Calculated properties

Task: estimate the SevenNet-0 (machine-learned potential) result for monoclinic Ga2O3.
Answer: unit-cell volume (20 atoms) 219.2 Å³

Q: What does r²SCAN give for Pt?
A: The cell volume (4 atoms) is 61.67 Å³ and the volume per atom is 15.42 Å³.

Q: What does r2SCAN+rVV10 give for cubic Bi6Sr4O19 (space group I23, cubic)?
A: The cell volume (Z = 2) is 892.6 Å³ and the volume per atom is 15.39 Å³.

Task: estimate the HSE06+D3 result for monoclinic PbAg7P3S12 (space group P2_1/c, monoclinic).
Answer: cell volume (Z = 4) 1901 Å³ and volume per atom 20.66 Å³

Task: estimate the r²SCAN result for half-Heusler FeTaSb (space group F-43m, cubic).
Answer: cell volume V 207.5 Å³ and number of atoms in the cell 12

Task: estimate the GGA-PBEsol result for monoclinic Cu8Li (space group C2/m, monoclinic).
Answer: unit cell volume (18 atoms) 204.2 Å³

Task: estimate the GGA-PBEsol result for tetragonal VGeW (space group I4mm, tetragonal).
Answer: cell volume (6 atoms) 85.40 Å³ and volume per atom 14.23 Å³

Q: What does r²SCAN give for orthorhombic Lu2BaO4 (space group Cmcm, orthorhombic)?
A: The volume of the conventional unit cell is 420.0 Å³, the number of atoms in the cell is 28 and the volume per atom is 15.00 Å³.

Task: estimate the MACE-MPA-0 (machine-learned potential) result for monoclinic ZrNbCo4Si4 (space group C2/m, monoclinic).
Answer: conventional cell volume 259.6 Å³, number of formula units Z 2 and volume per atom 12.98 Å³

Task: estimate the HSE result for alpha-cristobalite GeO2 (space group P41212).
Answer: volume of the unit cell 187.4 Å³ and number of atoms in the cell 12

Task: estimate the r2SCAN+rVV10 result for tetragonal In3CuSb2Te2 (space group P-4m2, tetragonal).
Answer: unit-cell volume 258.6 Å³ and number of formula units Z 1

Task: estimate the HSE result for Sc4HfTiIn6 (space group I4/mmm) (remark: doubtful).
Answer: unit cell volume (24 atoms) 520.6 Å³ and volume per atom 21.69 Å³

Q: What does MACE-MPA-0 (machine-learned potential) give for AgCoP (space group F-43m)?
A: The cell volume is 177.1 Å³ and the number of formula units Z is 4.

Q: What does r²SCAN give for tetragonal Ir5Ta4Hf (space group P4/mmm, tetragonal)?
A: The unit cell volume is 160.8 Å³, the number of atoms in the cell is 10 and the volume per atom is 16.08 Å³.

Q: What does DFT-LDA give for tetragonal ordered Ba0.5Sr0.5O (space group P4/mmm, tetragonal)?
A: The unit cell volume is 73.44 Å³, the number of atoms in the cell is 4 and the volume per atom is 18.36 Å³.

Task: estimate the PBE+D3 result for cubic BP.
Answer: conventional cell volume 91.95 Å³ and number of atoms in the cell 8

Task: estimate the mBEEF result for tetragonal Ag2MgSiSe4 (space group I-42m, tetragonal).
Answer: unit-cell volume (Z = 2) 405.9 Å³ and volume per atom 25.37 Å³

Task: estimate the WC result for rhombohedral ordered Mg0.5Zn0.5Se0.5Te0.5 (space group R3m, rhombohedral).
Answer: unit cell volume (hexagonal axes, 12 atoms) 327.7 Å³

Task: estimate the r2SCAN-L result for NbCuAg (space group P63/mmc).
Answer: cell volume (6 atoms) 93.31 Å³

Q: What does r2SCAN+U give for rhombohedral TaInNi2O6 (space group R3, rhombohedral)?
A: The unit cell volume (hexagonal axes) is 332.7 Å³ and the number of atoms in the cell is 30.

Task: estimate the r²SCAN result for tetragonal Sn2LaCsO6 (space group P4/mmm, tetragonal).
Answer: conventional cell volume (Z = 1) 139.8 Å³ and volume per atom 13.98 Å³

Q: What does r²SCAN give for monoclinic Sn3PbO8 (space group P2/m, monoclinic)?
A: The volume of the conventional unit cell is 150.8 Å³ and the number of formula units Z is 1.

Task: estimate the GGA-PBE result for orthorhombic ZnMgO2 (space group Cmmm, orthorhombic).
Answer: unit cell volume 205.3 Å³ and number of formula units Z 4

Q: What does r²SCAN give for cubic Zn6Ni7Ge2 (space group Fd-3m, cubic)?
A: The conventional cell volume is 1468 Å³ and the number of atoms in the cell is 120.